Calculated properties

PBEsol gives CN4Ti5 (R-3m) a unit cell volume (hexagonal axes, Z = 3) of 284.2 Å³.

PBEsol gives Na3P (sodium phosphide) (Fm-3m) a volume of the unit cell of 332.3 Å³ and a number of formula units Z of 4.

r²SCAN gives BCsH4S4 (P4/n) a conventional cell volume (Z = 2) of 386.8 Å³.

r²SCAN gives Ga16N18O2Zn5 (Cm) a unit cell volume of 1051 Å³ and a number of atoms in the cell of 82.

r²SCAN gives LaPd2Pt3 (P6/mmm) a volume of the conventional unit cell (Z = 1) of 111.1 Å³.

r2SCAN+rVV10 gives TiN (titanium nitride) (P-6m2) a cell volume V of 19.43 Å³, a number of formula units Z of 1 and a volume per atom of 9.717 Å³.

r²SCAN gives Mg4MnPd15 (P4/mmm) a conventional cell volume of 302.6 Å³ and a number of atoms in the cell of 20.

rVV10 predicts that SbS (P-3m1) has a cell volume (12 atoms) of 317.4 Å³.